Simulation summary

ordered Cs1.5K0.5InCl3 in No. 12; r2SCAN+rVV10; energy above hull (E_hull): 98 meV atom⁻¹; cohesive energy per atom: 3.20 eV per atom; ρ_calc: 3.39 g/cm3
Rb2HoBiS4 in No. 10; r2SCAN+rVV10 (remark: 4f levels left out); energy above hull (E_hull): 0.0 meV atom⁻¹; ρ_calc: 5.09 g/cm3
K2CrO3(SO4) in No. 14; r2SCAN; energy above hull (E_hull): 0.0 meV atom⁻¹; cohesive energy per atom: 4.48 eV per atom; ρ_calc: 2.61 g/cm3
Cs2MnO4 in No. 9; r2SCAN+U; energy above hull (E_hull): 33 meV atom⁻¹; ρ_calc: 4.26 g/cm3
V3OF7 in No. 20; r2SCAN+U; energy above hull (E_hull): 82 meV atom⁻¹; ρ_calc: 3.45 g/cm3
Cu2FeAsO6 in P1; r2SCAN+U; energy above hull (E_hull): 99 meV atom⁻¹; ρ_calc: 5.97 g/cm3
Sr3N2 in Ia-3; r2SCAN; energy above hull (E_hull): 20 meV atom⁻¹; cohesive energy per atom: 3.65 eV per atom; ρ_calc: 4.20 g/cm3
CsNaAgCl3 in No. 11; r2SCAN+rVV10; energy above hull (E_hull): 49 meV atom⁻¹; cohesive energy per atom: 3.18 eV per atom; ρ_calc: 3.63 g/cm3
Tl2CuNiCl6 in No. 139; r2SCAN+U; energy above hull (E_hull): 39 meV atom⁻¹; ρ_calc: 5.29 g/cm3; E_form (SOC): -0.943 eV per atom
Li4MnF7 in No. 2; r2SCAN+U; energy above hull (E_hull): 26 meV atom⁻¹; ρ_calc: 3.09 g/cm3
TlNbO3 in No. 148; r2SCAN+rVV10; energy above hull (E_hull): 18 meV atom⁻¹; cohesive energy per atom: 5.88 eV per atom; ρ_calc: 6.92 g/cm3; E_form (SOC): -2.308 eV per atom
C5H12N2O in No. 15; r2SCAN+rVV10; energy above hull (E_hull): 126 meV atom⁻¹; cohesive energy per atom: 4.20 eV per atom; ρ_calc: 1.29 g/cm3